r2SCAN+rVV10 predicts that Cr2AlC(0001) [P6_3/mmc]/GaSb(110) [F-43m] has a shortest distance across of 2.44 Å and an interface dipole of 0.38 eV.
r2SCAN+rVV10 gives Zr3Ge(110) [P4_2/n]/BaTiO3(11-20) [R3m] a shortest distance across of 2.09 Å and an interface dipole of 0.20 eV.
r2SCAN+rVV10 gives Bi2O2Se(101) [I4/mmm]/Si(111) [Fd-3m] a shortest distance across of 1.66 Å.
r2SCAN+rVV10 gives V2B3(010) [Cmcm]/GeO2(110) [P4_2/mnm] a shortest distance across of 2.11 Å and an interface dipole of -1.97 eV.
r2SCAN+rVV10 gives Pd7Se4(010) [P2_12_12]/TiS3(101) [P2_1/m] a shortest distance across of 2.29 Å.
r2SCAN+rVV10 gives TmTl(110) [Pm-3m]/Ca3PN(110) [Pm-3m] a shortest distance across of 2.13 Å and an interface dipole of 2.35 eV.
r2SCAN+rVV10 predicts that V2AlC(0001) [P6_3/mmc]/Ar(100) [Fm-3m] has a shortest distance across of 3.96 Å and an interface dipole of 0.20 eV.
r2SCAN+rVV10 predicts that LiZnN(110) [F-43m]/C(110) [Fd-3m] has a shortest distance across of 1.36 Å.
r2SCAN+rVV10 predicts that P-6m2 WN(0001) on Fdd2 PdF4(100) has a shortest distance across of 1.82 Å and an interface dipole of -5.26 eV.
r2SCAN+rVV10 gives Pd3B(010) [Pnma]/AlGaN2(100) [Pmc2_1] [wurtzite (11-20)] a shortest distance across of 2.08 Å and an interface dipole of -0.447 eV.
r2SCAN+rVV10 predicts that RuO2(101) [P4_2/mnm]/FeF2(101) [P4_2/mnm] has a shortest distance across of 1.86 Å and an interface dipole of 0.97 eV.
r2SCAN+rVV10 predicts that ZrRu(110) [Pm-3m]/SrO2(001) [I4/mmm] has a shortest distance across of 1.97 Å and an interface dipole of 0.573 eV.
r2SCAN+rVV10 gives Pm-3m TbHg(111) on R-3m Bi2Te3(0001) a shortest distance across of 3.02 Å.
r2SCAN+rVV10 gives Fm-3m Au(100) on P21/m Bi2In4S9(100) a shortest distance across of 2.39 Å and an interface dipole of -0.451 eV.
r2SCAN+rVV10 predicts that NbAs(001) [I4_1md]/ZrMo2(100) [Fd-3m] has a shortest distance across of 2.50 Å.
r2SCAN+rVV10 predicts that ZrRh3(100) [Pm-3m]/Al2O3(100) [C2/m] has a shortest distance across of 2.25 Å and an interface dipole of 1.48 eV.